Simulation summary

formula & space group & experiment & theory & remark & result \\
\hline
Y$_{4}$Ir$_{3}$Cu & P4/mmm & - & DFT (r2SCAN) & - & magnetisation 0.027 T; spin polarisation at Fermi level -6 % \\
Yb8Ge3Sb5 & I4/mmm & - & r²SCAN+rVV10 & - & magnetisation 0.021 T; spin polarisation at Fermi level -47 % \\
Sr$_{3}$InTi$_{2}$O$_{9}$ & P$\bar{3}$m1 & - & DFT (r2SCAN) & - & magnetisation 0.060 T; spin polarisation at Fermi level -83 % \\
Zr$_{2}$CoGa$_{3}$ & P6$_{3}$/mmc & - & DFT (r2SCAN) & - & magnetisation 0.30 T; spin polarisation at Fermi level -25 % \\
NbCr2Ni9 & P4/mmm & - & DFT (r2SCAN) & - & magnetisation 0.47 T; spin polarisation at Fermi level 89 % \\
MgMnV$_{4}$O$_{12}$ & C2 & - & r²SCAN+U & - & magnetisation 0.24 T \\
Rb$_{2}$AcNpSe$_{4}$ & P2/m & - & r²SCAN+rVV10 & - & magnetisation 0.17 T \\
Ag4CuF6 & P4/mnc & - & DFT (r2SCAN) & - & magnetisation 0.077 T \\
C$_{20}$H$_{18}$N$_{4}$NiO$_{6}$ & P$\bar{1}$ & - & r²SCAN+rVV10 & - & magnetisation 0.054 T \\
ZrMn$_{2}$Ga$_{5}$ & I4/mmm & - & DFT (r2SCAN) & - & magnetisation 0.58 T; spin polarisation at Fermi level -24 % \\
ScHfNi$_{10}$ & Pmmm & - & DFT (r2SCAN) & - & magnetisation 0.27 T; spin polarisation at Fermi level -46 % \\
Rb$_{2}$CeNp$_{2}$S$_{6}$ & C2/m & - & r²SCAN+rVV10 & - & magnetisation 0.28 T \\
Co(SO$_{4}$)$_{2}$ & P1 & - & r²SCAN+U & - & magnetisation 0.18 T \\
Na$_{2}$Eu(CO$_{3}$)F$_{3}$ & Pbca & - & DFT (r2SCAN) & - & magnetisation 0.56 T \\
RbLiNbBr$_{6}$ & P$\bar{3}$1c & - & r²SCAN+rVV10 & - & magnetisation 0.039 T \\
VNi6Pd & P4/mmm & - & DFT (r2SCAN) & - & magnetisation 0.15 T; spin polarisation at Fermi level -58 % \\
Mg$_{3}$Ni$_{8}$In & R3m & - & DFT (r2SCAN) & - & magnetisation 0.17 T; spin polarisation at Fermi level -36 % \\
BaBe$_{2}$CoF$_{8}$ & C2/m & - & r²SCAN+U & - & magnetisation 0.22 T \\
CsCu$_{2}$PuCl$_{8}$ & P$\bar{3}$m1 & - & r²SCAN+rVV10 & - & magnetisation 0.092 T; spin polarisation at Fermi level 100 % \\
La$_{4}$IrAsTe$_{2}$ & P2/m & - & r²SCAN+rVV10 & - & magnetisation 0.024 T; spin polarisation at Fermi level 14 % \\
Gd$_{2}$Ni(SO$_{4}$)$_{2}$(TeO$_{3}$)$_{2}$ & P$\bar{1}$ & - & r²SCAN+U & the magnetic order is undecided & magnetisation 0.64 T; lead of parallel spins over the best other order 0.0 meV per magnetic atom \\
Ti$_{3}$Au$_{4}$In & P4/mmm & - & DFT (r2SCAN) & - & magnetisation 0.29 T; spin polarisation at Fermi level 24 % \\
EuSe & Pm-3m & EuSe (phase not stated): saturation magnetisation 1.32 T (4.2 K) & r²SCAN+rVV10 & - & magnetisation 1.60 T; spin polarisation at Fermi level 100 % \\
Cs$_{2}$Hg$_{2}$F$_{7}$ & P$\bar{1}$ & - & DFT (r2SCAN) & - & magnetisation 0.051 T \\